Calculated properties

Sb2Se2Te, nanosheet, double layer, interlayer rotation 180°, Se at the Te top site by DFT-LDA → bilayer binding energy 0.277 J/m2
SbBiSeTe2, sheet, two layers, turned 180°, Te over Se by r²SCAN+rVV10 → bilayer binding energy 0.292 J/m2
MoSSe, nanosheet, bilayer, parallel stacking, Se over Mo by PET-OMAD-S+D3(BJ) (machine-learned potential) → bilayer binding energy 0.869 J/m2
In2S3, nanosheet, parallel-stacked bilayer, S on top of S by PET-OMAD-S+D3(BJ) (machine-learned potential) → bilayer binding energy 0.323 J/m2
BN, nanosheet, parallel-stacked bilayer, N on top of N by PBE+D2 → bilayer binding energy 0.289 J/m2
ScBiSe2Te, nanosheet, 180°-twisted bilayer with Te directly above non-interfacial Se by PBE+D3(BJ) → bilayer binding energy 0.376 J/m2
C, sheet, two layers, parallel, C over a hollow by DFT-LDA → bilayer binding energy 0.151 J/m2
ordered AlSe0.5S0.5, nanosheet, bilayer, parallel stacking, Se over Al by PET-OMAD-S+D3(BJ) (machine-learned potential) → bilayer binding energy 0.417 J/m2
WSSe, nanosheet, bilayer, parallel stacking, Se over S by PBE+D3(BJ) → bilayer binding energy 0.370 J/m2
Sb2SeTe2, nanosheet, bilayer, parallel stacking, Se over Te by PBE+D3(BJ) → bilayer binding energy 0.243 J/m2
InS, sheet, two layers, turned 180°, S over a hollow by rVV10 → bilayer binding energy 0.319 J/m2
HfS2, sheet, two layers, parallel, S over S by PBE+D3(BJ) → bilayer binding energy 0.262 J/m2
MoSe2, nanosheet, parallel-stacked bilayer, Se on top of Se by DFT-LDA → bilayer binding energy 0.086 J/m2
CdCl2, sheet, two layers, turned 180°, Cl over a deeper Cl by PBE+D3 → bilayer binding energy 0.168 J/m2
SnO2, nanosheet, two monolayers stacked with a 180° twist, oxygen above oxygen by PBE+D3(BJ) → bilayer binding energy 0.190 J/m2